Calculated properties

C12H17BrO2 [P-1, #2] / r2SCAN+rVV10 / mean atoms-in-molecules (AIM) basin volume for C: 7.8 Å³ / mean atoms-in-molecules (AIM) basin volume for H: 6.4 Å³ / mean atoms-in-molecules (AIM) basin volume for O: 17.8 Å³ / mean atoms-in-molecules (AIM) basin volume for Br: 36.1 Å³
TaNb3V8 [P3m1, #156] / DFT (r2SCAN) / average interband ε₂ between 800 and 2500 nm: 51
Mn5AuS8 [F-43m, #216] / DFT (r2SCAN) / saturation magnetic polarisation Js: 0.44 T / spin polarisation at the Fermi level: 100 %
BiP [C2/m, #12] / r2SCAN+rVV10 / electric field gradient (EFG) Vzz at bismuth nuclei: 48.7 ×10²¹ V/m² / ηQ(Bi): 0.17 / Bi quadrupolar coupling constant CQ (absolute value): 497 MHz / highest zero-field quadrupole resonance frequency of the Bi nuclei: 82.6 MHz / electric field gradient (EFG) Vzz at phosphorus nuclei: 4.13 ×10²¹ V/m² / ηQ(P): 0.80
CaVO(AsO4) [P2_1, #4] / DFT (r2SCAN) / Pugh's ductility index (B/G): 1.54 / longitudinal speed of sound: 6.11 km/s / transverse acoustic velocity: 3.60 km/s / average speed of sound: 3.99 km/s / Debye temp.: 515 K / κL,min: 1.4 W/m-K
YAgSeS [Cmm2] / DFT (r2SCAN) / elastic tensor component C11: 122 GPa / elastic tensor component C12: 33.3 GPa / elastic tensor component C13: 42.9 GPa / elastic tensor component C22: 119 GPa / elastic tensor component C23: 51.0 GPa / elastic tensor component C33: 91.4 GPa
H as an interstitial at the interface of NiSi0.5Ge0.5(010) on Si0.5Ge0.5(001), 1.62×10¹⁴ per cm² / hybrid DFT (HSE06) (remark: another sort of site lies lower; a nearly equal site gives another shift; an idealized interface; the same calculation in r2SCAN failed its lab check) / E_seg (relative to bulk Si0.5Ge0.5): -1.27 eV / E_seg (relative to bulk NiSi0.5Ge0.5): -0.41 eV / site-energy difference ΔE (NiSi0.5Ge0.5 interior − Si0.5Ge0.5 interior): -0.86 eV / change in n-type Schottky barrier height (doped − undoped): 0.04 eV
Sr2ZnSbAs [P2_1/m, #11] / hybrid DFT (HSE06) / calculated E_gap: 0.92 eV
CsGaSe3 [P2_1/c, #14], point defect N_Se, 4e site (0.05, 0.68, 0.86) / hybrid DFT (HSE06) / acceptor ionization energy (-1/0): 1.69 eV / acceptor level (-1/0) below Ec: 1.04 eV
RbBi2Br7 [P-1, #2] / r2SCAN+rVV10 / G: 5.9 GPa / E-modulus: 15.8 GPa / Poisson ratio: 0.33 / density ρ: 5.05 g/cc / modulus of hydrostatic compression: 15.4 GPa / universal anisotropic index: 0.58
YRh4Ge6 [I-42m, #121] / DFT (r2SCAN) / G: 63 GPa / E-modulus: 166 GPa
Y3Sc [Cmcm, #63] / DFT (r2SCAN) / magnetic moment per atom: 0.69 μB/atom
Cs3InSb2 [Ibam] / hybrid DFT (HSE06) / calculated min. direct gap: 1.28 eV / calculated Eg^SOC: 1.17 eV / calculated smallest direct gap including spin–orbit coupling (SOC): 1.22 eV
CrTaO4 [P2_1/c, #14] / r2SCAN+U / Pugh's ductility index (B/G): 2.01 / longitudinal speed of sound: 7.15 km/s / transverse acoustic velocity: 3.91 km/s / average speed of sound: 4.36 km/s / Debye temp.: 584 K / κL,min: 1.7 W/m-K
Se-Ge-Te glass (33 at.% Ge and 14 at.% Te, balance Se) / r2SCAN+rVV10 (remark: a learned potential made the glass; this method failed its lab check; its conductivities tend to be low) / harmonic Allen-Feldman heat conductivity at 300 K: 0.147 W/m-K / Dth at 300 K: 0.116 mm²/s
Y2Ir2Si [C2/c, #15] / DFT (r2SCAN) / mean atoms-in-molecules (AIM) basin volume for Y: 15.2 Å³ / mean atoms-in-molecules (AIM) basin volume for Ir: 25.9 Å³ / mean atoms-in-molecules (AIM) basin volume for Si: 16.4 Å³
C7H18N2O6 [P2_1, #4] / r2SCAN+rVV10 / Pugh's ductility index (B/G): 3.71 / longitudinal speed of sound: 4.34 km/s / transverse acoustic velocity: 1.93 km/s / average speed of sound: 2.18 km/s / Debye temp.: 322 K / κL,min: 1.1 W/m-K
YCu3Al2 [Cmmm, #65] / PET-OMat-S (machine-learned potential) / volume: 15.9 Å³ per atom
YFe3Co2 [P6/mmm, #191] / DFT (r2SCAN) / self-consistent r2SCAN anisotropy field: -1.3 T / magnetic hardness parameter κ (self-consistent r2SCAN): 0.00 / theoretical maximum BH product from self-consistent r2SCAN calculations: 0 kJ/m³ / magnetisation μ_0M computed with the r²SCAN functional: 1.45 T
double perovskite Ca2FeWO6 [P2_1/c, #14] / r2SCAN+U / B0: 151 GPa
DyMn2O5 [Pbam, #55] / r2SCAN+U / volume: 10.9 Å³ per atom
La2Rh2Sn [C2/c, #15] / DFT (r2SCAN) / unscreened plasma frequency: 2.45 eV / rms band velocity at the Fermi level: 2.85 ×10⁵ m/s / λ × ρ0: 25.0 ×10⁻¹⁶ Ω m² / minimum plasma energy ħω_p: 2.33 eV / max. plasma freq.: 2.68 eV / resistivity × MFP along the best axis: 21.1 ×10⁻¹⁶ Ω m²
Mg2GeO4 [I-42m, #121] / hybrid DFT (HSE06) / calculated minimum direct energy gap: 5.583 eV / directional harmonic mean hole mass ⟨1/mh*⟩⁻¹: 4.549 mₑ / Hill shear modulus: 32.89 GPa / E_VRH: 87.90 GPa / elastic stiffness constant C11: 124.3 GPa / elastic stiffness constant C12: 76.78 GPa; vs measured: Mg2GeO4 (spinel, Fd-3m): optical gap 5.1 eV (film, spectroscopic ellipsometry), shear modulus 110 GPa (single crystal, 298 K)
S-Sb-Ge glass (33 at.% Sb and 30 at.% Ge, balance S) / r2SCAN+rVV10 (remark: a learned potential made the glass; its conductivities tend to be high) / k_min(300 K) in the Cahill-Pohl model: 0.38 W/m-K / Cahill–Pohl κ_min(T → ∞): 0.39 W/m-K / longitudinal sound velocity vl: 2.96 km/s / transverse sound velocity vt: 1.65 km/s